formula & space group & functional & result \\
\hline
Ti$_{2}$PbCaO$_{6}$ & Pmm2 & SevenNet-l3i5 (machine-learned potential) & volume of the unit cell 136.4 Å³; number of atoms in the cell 10 \\
NiFe$_{3}$Zr$_{2}$ & P6$_{3}$/mmc & PBE & unit-cell volume (Z = 4) 340.1 Å³; volume per atom 14.17 Å³ \\
MgBe3O4 & P63mc & mBEEF & unit cell volume (Z = 2) 127.7 Å³ \\
Na$_{12}$Cs$_{2}$S$_{7}$ & P-3 & r2SCAN & unit cell volume 502.3 Å³; number of atoms in the cell 21; volume per atom 23.92 Å³ \\
SnGe$_{2}$Si$_{5}$ & Pmm2 & r2SCAN & volume of the unit cell 178.8 Å³; number of atoms in the cell 8; volume per atom 22.35 Å³ \\
RbCsO$_{8}$BrCl & R3m & MACE-MPA-0+D3(BJ) (machine-learned potential) & volume of the conventional unit cell (hexagonal axes) 692.5 Å³; number of formula units Z 3; volume per atom 19.24 Å³ \\
Al$_{2}$Be$_{3}$Na$_{2}$F$_{14}$ & P1 & r2SCAN+rVV10 & cell volume V (Z = 2) 532.6 Å³; volume per atom 12.68 Å³ \\
Hf$_{2}$Si$_{2}$PCl & P4mm & PBE & unit-cell volume 103.2 Å³; number of formula units Z 1 \\
layered hexagonal AlN & P63/mmc & PET-MAD-S 1.6+D3(BJ) (machine-learned potential) & volume of the unit cell (Z = 2) 38.75 Å³ \\
magnesium metasilicate & C2/m & SevenNet-0+D3(BJ) (machine-learned potential) & unit cell volume (Z = 4) 200.4 Å³ \\
TaVN2 & P321 & r2SCAN+SOC & volume of the unit cell (12 atoms) 124.5 Å³ \\
Al$_{2}$GaScN$_{4}$ & P-42m & PBEsol & unit cell volume 92.84 Å³; number of formula units Z 1 \\
InPbTe$_{2}$ & R-3m & r2SCAN+rVV10 & unit-cell volume (hexagonal axes, 12 atoms) 382.1 Å³ \\
InAu$_{4}$Ag & C2 & r2SCAN & cell volume V (12 atoms) 217.3 Å³ \\
NbW$_{2}$RuO$_{8}$ & Cmmm & PBEsol & cell volume (Z = 2) 264.7 Å³ \\
GdCsO$_{2}$ & P6$_{3}$/mmc & HSE06 & volume of the conventional unit cell 152.7 Å³; number of formula units Z 2 \\